Task: estimate the DFT (PBEsol) result for Au$_2$In$_2$SnSb (space group Pmm2).
Answer: unit cell volume (12 atoms) 291.7 Å³

Q: What does r2SCAN+U give for Ca$_2$CoFeO$_6$ (space group P2$_1$/c)?
A: The unit cell volume (20 atoms) is 212.6 Å³ and the volume per atom is 10.63 Å³.

Task: estimate the r2SCAN+rVV10 result for PdPtS$_2$ (space group I4$_1$22).
Answer: unit cell volume 296.9 Å³ and number of formula units Z 4

Q: What does DFT (PBEsol) give for Ca$_4$CoNi$_3$O$_4$ (space group Fmmm)?
A: The volume of the unit cell is 676.3 Å³, the number of formula units Z is 4 and the volume per atom is 14.09 Å³.

Q: What does DFT (PBEsol) give for FeHf$_2$NbO$_8$ (space group Cmm2)?
A: The unit cell volume is 281.8 Å³ and the number of atoms in the cell is 24.

Task: estimate the r2SCAN meta-GGA result for CaMgRhH$_5$ (space group Imm2).
Answer: conventional cell volume 165.0 Å³ and number of atoms in the cell 16

Q: What does optB86b-vdW give for spinel CuRh$_2$S$_4$ (space group Fd$\bar{3}$m)?
A: The volume of the unit cell (Z = 8) is 944.2 Å³.

Task: estimate the DFT (PBEsol) result for MnFe$_5$Ni (space group R3m) (remark: doubtful).
Answer: unit cell volume (hexagonal axes) 213.5 Å³ and number of formula units Z 3

Q: What does r2SCAN+D3(BJ) give for Zr3Se2 (space group I4/mmm)?
A: The unit cell volume (10 atoms) is 214.5 Å³ and the volume per atom is 21.45 Å³.

Q: What does MACE-MPA-0 (machine-learned potential) give for Ba$_3$CaCo$_2$O$_8$ (space group P$\bar{3}$m1) (remark: not the ground state)?
A: The cell volume V (14 atoms) is 234.8 Å³.

Q: What does r2SCAN+U give for BaNi$_4$O$_8$ (space group P$\bar{1}$)?
A: The unit cell volume is 174.5 Å³ and the number of formula units Z is 1.

Q: What does r2SCAN meta-GGA give for LiTiF4 (space group I41/a)?
A: The cell volume V is 236.9 Å³, the number of formula units Z is 4 and the volume per atom is 9.870 Å³.

Task: estimate the revPBE result for Au (space group Fm-3m).
Answer: conventional cell volume (4 atoms) 73.26 Å³

Q: What does HSE06 hybrid DFT give for Cd$_2$HgTe$_3$ (space group Imm2)?
A: The cell volume V is 424.1 Å³ and the number of atoms in the cell is 12.

Q: What does optB88-vdW give for CuYSe2 (space group P3m1)?
A: The volume of the unit cell is 107.5 Å³ and the number of atoms in the cell is 4.

Q: What does DFT (PBEsol) give for MoTiSn$_2$Se$_8$ (space group C2/m)?
A: The conventional cell volume (Z = 2) is 585.4 Å³.

Task: estimate the rev-vdW-DF2 result for CrTaSe$_4$ (space group Pmn2$_1$).
Answer: cell volume V 261.0 Å³ and number of atoms in the cell 12

Task: estimate the PET-OMat-S (machine-learned potential) result for silver zinc aluminum telluride (Ag2ZnAlTe4) (space group Ama2).
Answer: unit cell volume (Z = 4) 996.5 Å³ and volume per atom 31.14 Å³

Task: estimate the BEEF-vdW result for BaSrIr2O6 (space group P3m1).
Answer: unit cell volume 151.9 Å³, number of formula units Z 1 and volume per atom 15.19 Å³

Task: estimate the DFT (PBE) result for Mn2ZnCuIn8 (space group P422).
Answer: unit cell volume 251.2 Å³, number of atoms in the cell 12 and volume per atom 20.94 Å³

Q: What does rev-vdW-DF2 give for CoAgNi (space group P3m1) (remark: doubtful)?
A: The cell volume is 38.96 Å³ and the number of formula units Z is 1.

Q: What does PET-OMAD-S (machine-learned potential) give for Na$_2$LiWO$_3$H$_3$ (space group R3)?
A: The conventional cell volume (hexagonal axes) is 370.4 Å³ and the number of formula units Z is 3.

Task: estimate the r2SCAN meta-GGA result for TiWAl$_6$ (space group P4/mmm).
Answer: cell volume (8 atoms) 121.1 Å³ and volume per atom 15.13 Å³

Q: What does PET-OMATPES (a learned potential that was trained on r2SCAN), at its own relaxed structure and not DFT's give for rock-salt SnTe?
A: The unit cell volume is 258.9 Å³, the number of atoms in the cell is 8 and the volume per atom is 32.36 Å³.

Task: estimate the HISS result for TaRuPt$_4$ (space group F$\bar{4}$3m).
Answer: volume of the conventional unit cell (24 atoms) 382.7 Å³

Task: estimate the DFT (PBE) result for LiI (space group I$\bar{4}$3m).
Answer: conventional cell volume (16 atoms) 667.0 Å³ and volume per atom 41.69 Å³

Q: What does DFT (PBEsol) give for SnGe$_9$Si$_2$ (space group P3m1)?
A: The unit cell volume is 277.8 Å³ and the number of atoms in the cell is 12.

Q: What does SG4 give for ZnZrF$_6$ (space group P$\bar{3}$1c)?
A: The cell volume V (16 atoms) is 230.7 Å³.

Task: estimate the r2SCAN meta-GGA result for MgCuO2 (space group P-6m2).
Answer: unit cell volume 43.29 Å³ and number of atoms in the cell 4

Q: What does PBE+U give for tetragonal scheelite BiVO$_4$ (space group I4$_1$/a)?
A: The unit cell volume (24 atoms) is 321.3 Å³.

Task: estimate the DFT (PBEsol) result for Rb$_2$KV$_3$Cl$_{18}$ (space group Imm2).
Answer: cell volume V (48 atoms) 1362 Å³

Task: estimate the r2SCAN meta-GGA result for LaSc3Co (space group Pm-3m).
Answer: unit cell volume (Z = 1) 123.1 Å³